r²SCAN predicts that tetragonal LaBiPuO2 [#107] has a hull distance of 7 meV/atom, a cohesive energy Ec of 5.78 eV/atom, an electronic density of states at the Fermi level N(EF) of 0.25 per eV per atom, a γ_band of 2.95 mJ/(mol K²), a calculated density of 9.26 g cm⁻³ and a formation energy with SOC of -2.760 eV/atom.

r²SCAN predicts that cubic Laves phase NbCr2 has a constant-volume heat capacity at 50 K of 10.8 J/(mol K), a constant-volume heat capacity at 100 K of 37.2 J/(mol K), a constant-volume heat capacity at 200 K of 60.9 J/(mol K), a constant-volume heat capacity at 298 K of 68.1 J/(mol K), a constant-volume heat capacity at 600 K of 73.2 J/(mol K) and a constant-volume heat capacity at 1000 K of 74.1 J/(mol K). Measurements on it find a heat capacity of 17.45 cal/(mol K) (298 K).

PBEsol+DMFT gives orthorhombic Mo3B4 [#71] (fixed Ta3B4 cell) an electronic specific-heat coefficient γ of 10.185 mJ/(mol K²).

PBEsol+DMFT gives PtV2S6 [C2/m] an electronic specific-heat coefficient γ of 5.058 mJ/(mol K²).

r²SCAN predicts that tetragonal Ba5Ag4In [#123] has a hull distance of 42 meV/atom, a cohesive energy Ec of 2.69 eV/atom, an electronic density of states at the Fermi level N(EF) of 0.86 per eV per atom, a γ_band of 20.3 mJ/(mol K²) and a calculated density of 5.87 g cm⁻³.

r²SCAN gives tetragonal Sr2MgPd3Ga4 [#115] a hull distance of 82 meV/atom, a cohesive energy Ec of 3.52 eV/atom, an electronic density of states at the Fermi level N(EF) of 0.57 per eV per atom, a γ_band of 13.5 mJ/(mol K²) and a calculated density of 6.40 g cm⁻³.

r²SCAN+U+rVV10 gives monoclinic Ag3MnI2Cl6 [#12] a hull distance of 87 meV/atom, an electronic density of states at the Fermi level N(EF) of 0.37 per eV per atom, a γ_band of 10.4 mJ/(mol K²), a calculated density of 4.70 g cm⁻³ and a formation energy with SOC of -0.672 eV/atom.

PBEsol+DMFT predicts that PtPd2Al [P4/mmm] has an electronic specific-heat coefficient γ of 6.188 mJ/(mol K²).